Computed values

Q: What does r2SCAN+rVV10 give for Bi12 Cl12 Pt1 in P1?
A: The volume of the unit cell is 753.5 Å³ and the number of atoms in the cell is 25.

Task: estimate the SCAN result for B6 Br1 K3 O10 in R3m.
Answer: volume of the unit cell (hexagonal axes, Z = 3) 778.8 Å³

Q: What does LDA give for SrOsRuO6 in P312?
A: The volume of the unit cell (Z = 1) is 118.1 Å³ and the volume per atom is 13.12 Å³.

Task: estimate the SevenNet-0 (machine-learned potential) result for Ba1 Rh1 Si3 in I4mm.
Answer: volume of the unit cell 197.3 Å³, number of atoms in the cell 10 and volume per atom 19.73 Å³